Formula & Space group & Functional & Volume of the conventional unit cell (hexagonal axes, Z = 3) [Å³] \\
\hline
LuNa$_{3}$F$_{6}$ & R3 & WC & 440.5 \\